Task: estimate the r²SCAN result for CsMo6Te7 (R-3).
Answer: bulk modulus 30 GPa

Q: What does r²SCAN give for Mg5Al6O14 (Pmma)?
A: The volume is 9.4 Å³ per atom.